First-principles data

compound; symmetry; theory; result
GaZnSbTe; No. 160; PET-MAD-S 1.6 (machine-learned potential); cell volume (hexagonal axes, Z = 3) 346.8 Å³
LiNbO3-type InFeO3; No. 161; r2SCAN+U; volume of the conventional unit cell (hexagonal axes, Z = 6) 340.2 Å³
TaNb; P21/m; PBEsol; cell volume V (4 atoms) 70.39 Å³
Ga3InTi12; No. 47; r2SCAN; "unit cell volume 267.7 Å³; number of formula units Z 1; volume per atom 16.73 Å³"
Ti4N5; No. 12; PBEsol; unit cell volume (18 atoms) 182.5 Å³
Ta2GeSeTe; No. 156; vdW-DF-cx; "volume of the unit cell 111.6 Å³; number of atoms in the cell 5"
gamma-GaSe; -; PBE+D3(BJ); "unit-cell volume (hexagonal axes) 294.4 Å³; number of atoms in the cell 12"
BaSrPtZn; R3m; r2SCAN; "unit cell volume (hexagonal axes) 424.5 Å³; number of atoms in the cell 12; volume per atom 35.37 Å³"
Cs3Sc2AlSb3H3; R3; MS1; "unit cell volume (hexagonal axes, Z = 3) 1195 Å³; volume per atom 33.20 Å³"
Hg3BeTeS3; No. 160; r2SCAN; "cell volume (hexagonal axes) 595.0 Å³; number of formula units Z 3"
Nb4AsP3; No. 5; PBE; "unit cell volume 262.8 Å³; number of formula units Z 2"
RhMnO3; No. 148; r2SCAN+U; "unit cell volume (hexagonal axes) 318.3 Å³; number of atoms in the cell 30"
AuS2Br; No. 20; rev-vdW-DF2; volume of the unit cell (16 atoms) 425.9 Å³
alpha-cristobalite GeO2; -; r2SCAN; "volume of the conventional unit cell 176.0 Å³; number of atoms in the cell 12"
ScCsI4; No. 65; PBEsol; volume of the unit cell (Z = 2) 582.7 Å³
CoTi; No. 221; vdW-DF-cx; "unit cell volume 25.59 Å³; number of formula units Z 1"